DFT results

When HfZrTiIr [Imm2, no. 44] is calculated with r²SCAN, the fractional change in magnetic moment per fractional change in volume is 3.95 and the bulk modulus is 142 GPa.